First-principles data

Formula  Space group  Functional  Result
YRu$_2$GaC  Cmcm  r²SCAN  distance to the convex hull 0.0 meV per atom; crystal binding energy relative to isolated atoms 5.90 eV/atom; DOS at the Fermi level 0.82 per eV per atom; band-structure Sommerfeld coefficient γ$_{band}$ 9.70 mJ/(mol K²); mass per unit volume 7.92 g cm⁻³
ordered Mg$_{0.5}$Zn$_{1.5}$Cu  Cmcm  r²SCAN  distance to the convex hull 111 meV per atom; crystal binding energy relative to isolated atoms 2.37 eV/atom; DOS at the Fermi level 0.27 per eV per atom; band-structure Sommerfeld coefficient γ$_{band}$ 1.95 mJ/(mol K²); mass per unit volume 6.41 g cm⁻³
Ni$_5$PdCu$_6$  Immm  r²SCAN  distance to the convex hull 95 meV per atom; crystal binding energy relative to isolated atoms 4.17 eV/atom; DOS at the Fermi level 0.76 per eV per atom; band-structure Sommerfeld coefficient γ$_{band}$ 21.6 mJ/(mol K²); mass per unit volume 9.54 g cm⁻³
YCoGe2  Cmcm  r²SCAN  distance to the convex hull 2 meV per atom; crystal binding energy relative to isolated atoms 4.76 eV/atom; DOS at the Fermi level 0.43 per eV per atom; band-structure Sommerfeld coefficient γ$_{band}$ 4.04 mJ/(mol K²); mass per unit volume 6.95 g cm⁻³
Zr$_2$AuGa$_3$  Cm  r²SCAN  distance to the convex hull 16 meV per atom; crystal binding energy relative to isolated atoms 4.53 eV/atom; DOS at the Fermi level 0.39 per eV per atom; band-structure Sommerfeld coefficient γ$_{band}$ 5.58 mJ/(mol K²); mass per unit volume 9.12 g cm⁻³; formation energy E$_f$ calculated with spin–orbit coupling (SOC) -0.661 eV/atom
Fe5Pd2Pt5  C2/m  r²SCAN  distance to the convex hull 66 meV per atom; crystal binding energy relative to isolated atoms 5.23 eV/atom; DOS at the Fermi level 0.57 per eV per atom; band-structure Sommerfeld coefficient γ$_{band}$ 16.1 mJ/(mol K²); mass per unit volume 14.32 g cm⁻³; formation energy E$_f$ calculated with spin–orbit coupling (SOC) -0.219 eV/atom
Hf$_2$Fe$_2$Co$_5$  Fmmm  r²SCAN  distance to the convex hull 93 meV per atom; crystal binding energy relative to isolated atoms 5.27 eV/atom; DOS at the Fermi level 0.67 per eV per atom; band-structure Sommerfeld coefficient γ$_{band}$ 14.13 mJ/(mol K²); mass per unit volume 10.75 g cm⁻³; formation energy E$_f$ calculated with spin–orbit coupling (SOC) -0.199 eV/atom
TiCu$_2$Zn  Fm-3m  r²SCAN  distance to the convex hull 0.0 meV per atom; crystal binding energy relative to isolated atoms 3.68 eV/atom; DOS at the Fermi level 0.39 per eV per atom; band-structure Sommerfeld coefficient γ$_{band}$ 3.68 mJ/(mol K²); mass per unit volume 7.64 g cm⁻³